First-principles data

Task: estimate the PBE+D3(BJ) result for NbS<sub>4</sub>W (Cm, No. 8).
Answer: unit cell volume (Z = 2) 213.4 Å³

Q: What does vdW-DF2 give for Ca<sub>4</sub>CsK<sub>2</sub>RbSb<sub>4</sub> (I4mm, No. 107)?
A: The unit cell volume is 1027 Å³ and the number of formula units Z is 2.

Q: What does HISS give for BaPdSi3 (Fmm2)?
A: The unit cell volume (Z = 4) is 391.4 Å³.

Q: What does DFT-LDA give for Hf<sub>2</sub>N<sub>5</sub>Ti<sub>2</sub>Zr (Imm2, No. 44)?
A: The unit cell volume is 210.9 Å³ and the number of formula units Z is 2.

Q: What does DFT (PBE) give for Cd<sub>2</sub>MgO<sub>3</sub> (Cmc2<sub>1</sub>, No. 36)?
A: The unit cell volume (24 atoms) is 346.1 Å³.

Task: estimate the non-SCC DFTB (tight binding) result for stishovite (O<sub>2</sub>Si) (P4<sub>2</sub>/mnm, No. 136).
Answer: unit cell volume 44.88 Å³, number of atoms in the cell 6 and volume per atom 7.480 Å³

Task: estimate the DFT (PBEsol) result for Mo<sub>4</sub>Os<sub>4</sub>Ta<sub>3</sub>V<sub>5</sub> (P-43m, No. 215).
Answer: unit cell volume 233.0 Å³ and number of atoms in the cell 16

Q: What does r2SCAN meta-GGA give for Li<sub>2</sub>PdSb (Fm-3m, No. 225)?
A: The unit cell volume is 248.5 Å³ and the number of atoms in the cell is 16.

Task: estimate the DFT (PBEsol) result for Ag<sub>3</sub>Na<sub>9</sub>O<sub>16</sub>Sb<sub>4</sub> (P2, No. 3).
Answer: unit cell volume (Z = 1) 413.7 Å³

Q: What does r2SCAN+rVV10 give for PrRb<sub>3</sub>Tb<sub>2</sub>Te<sub>6</sub> (C2/m, No. 12)?
A: The unit cell volume is 905.5 Å³ and the number of atoms in the cell is 24.

Task: estimate the PET-OMAD-S (machine-learned potential) result for SiTi<sub>2</sub> (Fd-3m, No. 227).
Answer: unit cell volume 804.8 Å³, number of atoms in the cell 48 and volume per atom 16.77 Å³

Task: estimate the PET-OMAD-S (machine-learned potential) result for LiPd2Sn (Fm-3m).
Answer: unit cell volume (Z = 4) 244.0 Å³ and volume per atom 15.25 Å³

Task: estimate the r2SCAN meta-GGA result for CoCrFeS<sub>4</sub> (P4<sub>1</sub>22, No. 91).
Answer: unit cell volume (28 atoms) 484.4 Å³

Q: What does r2SCAN meta-GGA give for TiMo5CuAg (Pmm2)?
A: The unit cell volume (8 atoms) is 122.6 Å³.

Q: What does rVV10 give for PtS<sub>2</sub>Se<sub>2</sub>Ta (C2/m, No. 12)?
A: The unit cell volume (Z = 2) is 266.8 Å³ and the volume per atom is 22.23 Å³.

Q: What does rigid-ion Morse (force field) give for rutile-type O<sub>2</sub>Zr?
A: The unit cell volume (Z = 2) is 76.77 Å³ and the volume per atom is 12.79 Å³.

Task: estimate the r2SCAN meta-GGA result for Sr2AlH4I3 (P21).
Answer: unit cell volume (20 atoms) 558.4 Å³

Task: estimate the r2SCAN+U result for BNa<sub>3</sub>O<sub>7</sub>SiV (P2<sub>1</sub>/m, No. 11).
Answer: unit cell volume (Z = 2) 301.1 Å³

Q: What does r2SCAN meta-GGA give for NiOsPtRh (Pmmm, No. 47)?
A: The unit cell volume is 53.98 Å³ and the number of atoms in the cell is 4.

Task: estimate the MACE-MPA-0 (machine-learned potential) result for rock-salt CdS (Fm-3m, No. 225).
Answer: unit cell volume 166.9 Å³ and number of formula units Z 4

Task: estimate the LDA+U result for NaDyS2 (R-3m).
Answer: unit cell volume (hexagonal axes) 254.7 Å³ and number of atoms in the cell 12

Q: What does r2SCAN meta-GGA give for O<sub>5</sub>SnTe (C222<sub>1</sub>, No. 20)?
A: The unit cell volume is 322.3 Å³, the number of formula units Z is 4 and the volume per atom is 11.51 Å³.

Task: estimate the r2SCAN meta-GGA result for Pt3HgO6 (Cmmm).
Answer: unit cell volume 240.7 Å³, number of atoms in the cell 20 and volume per atom 12.04 Å³

Q: What does DFT (PBEsol) give for HfSi (Cmmm, No. 65)?
A: The unit cell volume is 68.36 Å³, the number of formula units Z is 2 and the volume per atom is 17.09 Å³.

Q: What does r2SCAN meta-GGA give for NiPV (Pnma, No. 62)?
A: The unit cell volume is 139.9 Å³, the number of atoms in the cell is 12 and the volume per atom is 11.66 Å³.

Q: What does EAM (force field) give for MoSi2-type Ti2Pd (I4/mmm)?
A: The unit cell volume is 103.0 Å³, the number of formula units Z is 2 and the volume per atom is 17.16 Å³.

Task: estimate the r2SCAN meta-GGA result for Be<sub>2</sub>Si<sub>2</sub>TaY (P-3m1, No. 164).
Answer: unit cell volume 88.68 Å³, number of atoms in the cell 6 and volume per atom 14.78 Å³

Q: What does r2SCAN meta-GGA give for MoN<sub>2</sub>Zn (P6<sub>3</sub>mc, No. 186)?
A: The unit cell volume (8 atoms) is 83.60 Å³.

Task: estimate the r2SCAN meta-GGA result for Au<sub>2</sub>O<sub>8</sub>Sr<sub>5</sub> (I4/mmm, No. 139).
Answer: unit cell volume (Z = 2) 451.2 Å³ and volume per atom 15.04 Å³

Q: What does DFT (PBE) give for Ho<sub>2</sub>MnSi<sub>3</sub> (P6/mmm, No. 191)?
A: The unit cell volume (12 atoms) is 223.7 Å³.

Q: What does r2SCAN meta-GGA give for Au<sub>2</sub>HgTh (Fm-3m, No. 225)?
A: The unit cell volume is 361.0 Å³ and the number of formula units Z is 4.

Task: estimate the HSE06 hybrid DFT result for AlBa<sub>2</sub>OSr (P4/mmm, No. 123).
Answer: unit cell volume 155.8 Å³ and number of formula units Z 1